Calculations on Sr2La4P3O2 (I4/mmm) with r²SCAN+rVV10 yield a field gradient Vzz (Sr) of -11.0 ×10²¹ V/m², a field gradient's asymmetry (Sr) of 0.00, a quadrupole coupling size (Sr) of 81.2 MHz, a highest NQR line (Sr) of 13.5 MHz, a field gradient Vzz (La) of -13.1 ×10²¹ V/m² and a field gradient's asymmetry (La) of 0.37.

With r²SCAN+rVV10, we obtain for K2Li2NpTe4 (C2/m, No. 12) a field gradient Vzz (K) of -0.39 ×10²¹ V/m², a field gradient's asymmetry (K) of 0.14, a quadrupole coupling size (K) of 0.572 MHz, a highest NQR line (K) of 0.287 MHz, a field gradient Vzz (Li) of -0.023 ×10²¹ V/m² and a field gradient's asymmetry (Li) of 0.54.

Calculations on LaCuAgZn3 (P-6m2, No. 187) with r2SCAN yield a field gradient Vzz (La) of 3.93 ×10²¹ V/m², a field gradient's asymmetry (La) of 0.00, a quadrupole coupling size (La) of 19.6 MHz, a highest NQR line (La) of 4.20 MHz, a field gradient Vzz (Cu) of -3.28 ×10²¹ V/m² and a field gradient's asymmetry (Cu) of 0.00.

With r²SCAN+rVV10, we obtain for GaBi (Cmcm) a field gradient Vzz (Ga) of -3.17 ×10²¹ V/m², a field gradient's asymmetry (Ga) of 0.02, a quadrupole coupling size (Ga) of 13.1 MHz, a highest NQR line (Ga) of 6.56 MHz, a field gradient Vzz (Bi) of -2.26 ×10²¹ V/m² and a field gradient's asymmetry (Bi) of 0.63.

Calculations on C11H18Cl2N4OZn (P-1, No. 2) with r²SCAN+rVV10 yield a field gradient Vzz (Zn) of 1.93 ×10²¹ V/m², a field gradient's asymmetry (Zn) of 0.76, a quadrupole coupling size (Zn) of 5.71 MHz, a highest NQR line (Zn) of 1.57 MHz, a field gradient Vzz (O) of -13.7 ×10²¹ V/m² and a field gradient's asymmetry (O) of 0.83.

With r2SCAN, we obtain for K3Sc2PuS6 (C2/m, No. 12) a field gradient Vzz (Sc) of 0.56 ×10²¹ V/m², a field gradient's asymmetry (Sc) of 0.16, a quadrupole coupling size (Sc) of 2.97 MHz and a highest NQR line (Sc) of 0.634 MHz.

Calculations on CaPdF6 (P-31c, No. 163) with r2SCAN yield a field gradient Vzz (Ca) of -0.97 ×10²¹ V/m², a field gradient's asymmetry (Ca) of 0.00, a quadrupole coupling size (Ca) of 0.959 MHz, a highest NQR line (Ca) of 0.206 MHz, a field gradient Vzz (F) of 21.8 ×10²¹ V/m² and a field gradient's asymmetry (F) of 0.08.

With r²SCAN+U, we obtain for Cu2(HF)2(HF2)F2 (C2/c, No. 15) a field gradient Vzz (Cu) of -9.96 ×10²¹ V/m², a field gradient's asymmetry (Cu) of 0.31, a quadrupole coupling size (Cu) of 53.0 MHz and a highest NQR line (Cu) of 26.9 MHz.

With r2SCAN, we obtain for CoNi2IrAl4 (R-3m) a field gradient Vzz (Co) of -0.32 ×10²¹ V/m², a field gradient's asymmetry (Co) of 0.00, a quadrupole coupling size (Co) of 3.21 MHz, a highest NQR line (Co) of 0.687 MHz, a field gradient Vzz (Ni) of -0.31 ×10²¹ V/m² and a field gradient's asymmetry (Ni) of 0.00.

Calculations on CaBiTiO5 (P2_1/c, No. 14) with r2SCAN yield a field gradient Vzz (Ca) of -3.36 ×10²¹ V/m², a field gradient's asymmetry (Ca) of 0.87, a quadrupole coupling size (Ca) of 3.31 MHz, a highest NQR line (Ca) of 0.652 MHz, a field gradient Vzz (Bi) of -17.9 ×10²¹ V/m² and a field gradient's asymmetry (Bi) of 0.30.

With r²SCAN+U+rVV10, we obtain for KTiVBr6 (C2/c, No. 15) a field gradient Vzz (K) of -0.83 ×10²¹ V/m², a field gradient's asymmetry (K) of 0.26, a quadrupole coupling size (K) of 1.22 MHz, a highest NQR line (K) of 0.615 MHz, a field gradient Vzz (Ti) of 8.69 ×10²¹ V/m² and a field gradient's asymmetry (Ti) of 0.23.

With r2SCAN, we obtain for Sr2Pd3Sb (R-3m, No. 166) a field gradient Vzz (Sr) of 0.63 ×10²¹ V/m², a field gradient's asymmetry (Sr) of 0.00, a quadrupole coupling size (Sr) of 4.63 MHz, a highest NQR line (Sr) of 0.772 MHz, a field gradient Vzz (Pd) of -6.86 ×10²¹ V/m² and a field gradient's asymmetry (Pd) of 0.37.

Calculations on FeV2S4 (C2/m) with r2SCAN yield a field gradient Vzz (Fe) of 6.17 ×10²¹ V/m², a field gradient's asymmetry (Fe) of 0.94, a field gradient Vzz (V) of -2.11 ×10²¹ V/m², a field gradient's asymmetry (V) of 0.53, a quadrupole coupling size (V) of 2.65 MHz and a highest NQR line (V) of 0.552 MHz.

Calculations on Ra2CeRuO6 (Fm-3m, No. 225) with r2SCAN yield a field gradient Vzz (Ra) of -4.32 ×10²¹ V/m², a field gradient's asymmetry (Ra) of 0.00, a field gradient Vzz (Ru) of -15.3 ×10²¹ V/m², a field gradient's asymmetry (Ru) of 0.00, a quadrupole coupling size (Ru) of 170 MHz and a highest NQR line (Ru) of 51.1 MHz.

Calculations on Na2GaCrO4 (P2/m, No. 10) with r²SCAN+U yield a field gradient Vzz (Ga) of 2.31 ×10²¹ V/m², a field gradient's asymmetry (Ga) of 0.03, a quadrupole coupling size (Ga) of 9.54 MHz, a highest NQR line (Ga) of 4.77 MHz, a field gradient Vzz (Cr) of 0.91 ×10²¹ V/m² and a field gradient's asymmetry (Cr) of 0.43.

With r2SCAN, we obtain for Sc2OSe2 (C2/m, No. 12) a field gradient Vzz (O) of 0.66 ×10²¹ V/m², a field gradient's asymmetry (O) of 0.14, a quadrupole coupling size (O) of 0.411 MHz and a highest NQR line (O) of 0.123 MHz.

With r²SCAN+rVV10, we obtain for C18H13BrS (P-1, No. 2) a field gradient Vzz (S) of -25.3 ×10²¹ V/m², a field gradient's asymmetry (S) of 0.70, a quadrupole coupling size (S) of 42.4 MHz, a highest NQR line (S) of 22.9 MHz, a field gradient Vzz (Br) of 74.5 ×10²¹ V/m² and a field gradient's asymmetry (Br) of 0.16.

With r²SCAN+rVV10, we obtain for YScBrCl2 (C2/m, No. 12) a field gradient Vzz (Br) of -6.53 ×10²¹ V/m², a field gradient's asymmetry (Br) of 0.86, a quadrupole coupling size (Br) of 48.7 MHz and a highest NQR line (Br) of 27.2 MHz.

With r²SCAN+rVV10, we obtain for CsTe2Se (P-1) a field gradient Vzz (Cs) of -1.71 ×10²¹ V/m², a field gradient's asymmetry (Cs) of 0.85, a quadrupole coupling size (Cs) of 0.142 MHz, a highest NQR line (Cs) of 0.028 MHz, a field gradient Vzz (Se) of 42.5 ×10²¹ V/m² and a field gradient's asymmetry (Se) of 0.31.

Calculations on Ti7As2S2 (Imm2, No. 44) with r2SCAN yield a field gradient Vzz (S) of -2.76 ×10²¹ V/m², a field gradient's asymmetry (S) of 0.81, a quadrupole coupling size (S) of 4.63 MHz and a highest NQR line (S) of 2.56 MHz.

Calculations on RaZrN2 (P4/nmm) with r2SCAN yield a field gradient Vzz (Ra) of 24.2 ×10²¹ V/m², a field gradient's asymmetry (Ra) of 0.00, a field gradient Vzz (Zr) of 3.54 ×10²¹ V/m², a field gradient's asymmetry (Zr) of 0.00, a quadrupole coupling size (Zr) of 15.0 MHz and a highest NQR line (Zr) of 4.51 MHz.

Calculations on ordered Mg0.5Zn0.5Ga2 (Pmmm, No. 47) with r2SCAN yield a field gradient Vzz (Mg) of 0.42 ×10²¹ V/m², a field gradient's asymmetry (Mg) of 0.34, a quadrupole coupling size (Mg) of 2.00 MHz, a highest NQR line (Mg) of 0.588 MHz, a field gradient Vzz (Zn) of -2.24 ×10²¹ V/m² and a field gradient's asymmetry (Zn) of 0.74.

With r2SCAN, we obtain for Cu14AuAl (Amm2, No. 38) a field gradient Vzz (Al) of 0.57 ×10²¹ V/m², a field gradient's asymmetry (Al) of 0.59, a quadrupole coupling size (Al) of 2.02 MHz and a highest NQR line (Al) of 0.572 MHz.

With r2SCAN, we obtain for Mg2Pt2In (C2/c, No. 15) a field gradient Vzz (Mg) of 1.39 ×10²¹ V/m², a field gradient's asymmetry (Mg) of 0.65, a quadrupole coupling size (Mg) of 6.71 MHz, a highest NQR line (Mg) of 1.88 MHz, a field gradient Vzz (In) of -16.9 ×10²¹ V/m² and a field gradient's asymmetry (In) of 0.06.

Calculations on Fr2CuVS4 (Fddd, No. 70) with r²SCAN+rVV10 yield a field gradient Vzz (Fr) of -13.1 ×10²¹ V/m², a field gradient's asymmetry (Fr) of 0.66, a field gradient Vzz (Cu) of -1.43 ×10²¹ V/m², a field gradient's asymmetry (Cu) of 0.00, a quadrupole coupling size (Cu) of 7.61 MHz and a highest NQR line (Cu) of 3.81 MHz.

With r2SCAN, we obtain for CsTlHfF6 (P312, No. 149) a field gradient Vzz (Cs) of 2.35 ×10²¹ V/m², a field gradient's asymmetry (Cs) of 0.00, a quadrupole coupling size (Cs) of 0.195 MHz, a highest NQR line (Cs) of 0.042 MHz, a field gradient Vzz (Tl) of 9.00 ×10²¹ V/m² and a field gradient's asymmetry (Tl) of 0.00.

With r2SCAN, we obtain for Hf4Ti3Nb (Pmm2) a field gradient Vzz (Nb) of -2.84 ×10²¹ V/m², a field gradient's asymmetry (Nb) of 0.01, a quadrupole coupling size (Nb) of 22.0 MHz and a highest NQR line (Nb) of 3.67 MHz.

Calculations on C10H9F2N3O (P-1, No. 2) with r²SCAN+rVV10 yield a field gradient Vzz (O) of -12.5 ×10²¹ V/m², a field gradient's asymmetry (O) of 0.69, a quadrupole coupling size (O) of 7.72 MHz and a highest NQR line (O) of 2.15 MHz.

Calculations on Pt9AgGa2 (P4/mmm, No. 123) with r2SCAN yield a field gradient Vzz (Ga) of -0.69 ×10²¹ V/m², a field gradient's asymmetry (Ga) of 0.00, a quadrupole coupling size (Ga) of 2.87 MHz and a highest NQR line (Ga) of 1.44 MHz.

With r²SCAN+rVV10, we obtain for Fr3KCl4 (Cmmm, No. 65) a field gradient Vzz (K) of 0.52 ×10²¹ V/m², a field gradient's asymmetry (K) of 0.12, a quadrupole coupling size (K) of 0.760 MHz and a highest NQR line (K) of 0.381 MHz.

Calculations on RbV4Cl11 (Pmma, No. 51) with r²SCAN+U+rVV10 yield a field gradient Vzz (Rb) of -0.16 ×10²¹ V/m², a field gradient's asymmetry (Rb) of 0.30, a quadrupole coupling size (Rb) of 0.501 MHz and a highest NQR line (Rb) of 0.254 MHz.

Calculations on Ca2IrPd3Sb4 (P-4m2) with r2SCAN yield a field gradient Vzz (Ca) of -0.44 ×10²¹ V/m², a field gradient's asymmetry (Ca) of 0.24, a quadrupole coupling size (Ca) of 0.433 MHz and a highest NQR line (Ca) of 0.092 MHz.